Simulation summary

When tetragonal SrCdBi₂ in I4/mmm is calculated with r2SCAN, the volume of the unit cell is 508.8 Å³ and the number of formula units Z is 4. We ran r2SCAN on cubic Pt₇Ag in Fm3̄m and found that its unit cell volume is 493.4 Å³, its number of atoms in the cell is 32 and its volume per atom is 15.42 Å³. When SrNbWO6 in P4/mmm is calculated with r2SCAN, the volume of the conventional unit cell is 240.8 Å³, the number of formula units Z is 2 and the volume per atom is 13.38 Å³. We ran PBE+D3(BJ) on tetragonal AuIn₂Bi₂ in I4mm and found that its unit cell volume is 258.6 Å³, its number of formula units Z is 2 and its volume per atom is 25.86 Å³. When tetragonal ThSn₂Se₄ in I4̄2d is calculated with r²SCAN+rVV10, the cell volume V (Z = 4) is 730.5 Å³. We ran r2SCAN on tetragonal IrNiCu₄ in P4/mmm and found that its conventional cell volume is 71.05 Å³, its number of atoms in the cell is 6 and its volume per atom is 11.84 Å³. We ran MACE-MPA-0 (machine-learned potential) on monoclinic ordered Ta₀.₅Nb₀.₅N in C2/m and found that its unit-cell volume is 173.2 Å³ and its number of atoms in the cell is 16. We ran HSE06 on CsCdInTe3 in C2/c (remark: it relaxed far from the starting structure) and found that its volume of the conventional unit cell is 4110 Å³, its number of formula units Z is 16 and its volume per atom is 42.81 Å³. We ran PBEsol on orthorhombic Hg₃SeTe₂ in Imm2 and found that its conventional cell volume is 390.3 Å³, its number of atoms in the cell is 12 and its volume per atom is 32.52 Å³. When half-Heusler MgCuSb in F-43m is calculated with PBEsol, the unit cell volume is 234.5 Å³ and the number of atoms in the cell is 12. When orthorhombic NaAu₂Tl in Cmcm is calculated with r2SCAN, the unit-cell volume (16 atoms) is 370.6 Å³. We ran r2SCAN on CoAl3 in P4/mmm and found that its unit cell volume is 54.91 Å³ and its number of atoms in the cell is 4. We ran r2SCAN on cubic Ca₃N₂ and found that its cell volume V (Z = 16) is 1482 Å³ and its volume per atom is 18.53 Å³. We ran r2SCAN on orthorhombic VCo₂B in Pnma and found that its conventional cell volume (16 atoms) is 152.8 Å³. When rhombohedral NaGeP in R3m is calculated with SCAN, the unit cell volume (hexagonal axes, Z = 3) is 192.6 Å³. When monoclinic Y₈Si in C2/m is calculated with r2SCAN, the cell volume V (Z = 4) is 1126 Å³. We ran r²SCAN+D3(BJ)-ATM on monoclinic Sn₃Si₄C₃ in Cm and found that its conventional cell volume (20 atoms) is 325.6 Å³. When Rb2ZrF6 in Fm-3m is calculated with r²SCAN0, the cell volume V is 682.9 Å³ and the number of formula units Z is 4. When PrAuGe in P63mc is calculated with r2SCAN, the cell volume V is 139.3 Å³ and the number of atoms in the cell is 6. When Sc6CoNi3Zn2 in I4mm is calculated with PET-OMat-S (machine-learned potential), the unit cell volume (Z = 2) is 400.3 Å³. When tetragonal ordered RuGe₀.₅Si₀.₅ in P4/mmm is calculated with PBE, the unit cell volume (4 atoms) is 53.67 Å³. When orthorhombic Ba₂BiInS₅ in Cmc2₁ is calculated with r2SCAN, the conventional cell volume is 999.1 Å³ and the number of atoms in the cell is 36. When monoclinic Hf₂ZrTi₃N₆ in C2/m is calculated with HISS, the unit cell volume is 251.3 Å³ and the number of formula units Z is 2. We ran r²SCAN+rVV10 on Ge2Se5 in C2/c and found that its unit cell volume is 796.9 Å³ and its number of atoms in the cell is 28.